Q: What does r²SCAN+rVV10 give for Rb₂NaScCl₆ in Fm3̄m?
A: The minimum scandium–chlorine bond distance d_min is 2.47 Å, the minimum sodium–chlorine bond distance d_min is 2.67 Å and the minimum rubidium–chlorine bond distance d_min is 3.63 Å.

Q: What does DFT-r2SCAN give for Mg₅In₄ in P6₃/mcm?
A: The minimum magnesium–indium bond distance d_min is 2.91 Å, the shortest In–In distance is 3.08 Å and the shortest Mg–Mg distance is 3.08 Å.

Q: What does DFT-r2SCAN give for Ba2CuO3 in Immm?
A: The minimum copper–oxygen bond distance d_min is 1.92 Å and the minimum barium–oxygen bond distance d_min is 2.69 Å.

Task: estimate the r²SCAN+U result for Ba₂LaTi₃O₉ in Cmmm.
Answer: minimum titanium–oxygen bond distance d_min 1.98 Å, minimum lanthanum–oxygen bond distance d_min 2.69 Å and minimum barium–oxygen bond distance d_min 2.81 Å

Task: estimate the DFT-r2SCAN result for LaNi₂Al in P6₃/mmc.
Answer: minimum nickel–aluminum bond distance d_min 2.46 Å and minimum lanthanum–nickel bond distance d_min 2.82 Å

Task: estimate the DFT-r2SCAN result for YSnGe in Cmcm.
Answer: shortest Ge–Ge distance 2.61 Å, shortest Sn–Sn distance 2.93 Å and minimum yttrium–germanium bond distance d_min 3.03 Å

Q: What does DFT-r2SCAN give for W₃Fe in Cmmm?
A: The minimum tungsten–iron bond distance d_min is 2.61 Å and the shortest W–W distance is 2.70 Å.

Task: estimate the r²SCAN+U result for CaCo3(P2O7)2 in P21/c.
Answer: minimum phosphorus–oxygen bond distance d_min 1.51 Å, minimum cobalt–oxygen bond distance d_min 2.07 Å and minimum calcium–oxygen bond distance d_min 2.44 Å

Q: What does r²SCAN+rVV10 give for K₂YbCuCl₆ in Fm3̄m?
A: The minimum copper–chlorine bond distance d_min is 2.45 Å, the minimum ytterbium–chlorine bond distance d_min is 2.60 Å and the minimum potassium–chlorine bond distance d_min is 3.57 Å.

Q: What does DFT-r2SCAN give for Ti₆MoNi₅ in Immm?
A: The minimum titanium–nickel bond distance d_min is 2.52 Å and the minimum titanium–molybdenum bond distance d_min is 2.63 Å.

Q: What does r²SCAN+rVV10 give for Sr₃Sb₂O in Cmcm?
A: The minimum strontium–oxygen bond distance d_min is 2.30 Å and the minimum strontium–antimony bond distance d_min is 3.43 Å.

Q: What does r²SCAN+rVV10 give for Rb3Na3CaBr8 in R-3m?
A: The minimum calcium–bromine bond distance d_min is 2.91 Å, the minimum sodium–bromine bond distance d_min is 2.99 Å and the minimum rubidium–bromine bond distance d_min is 3.37 Å.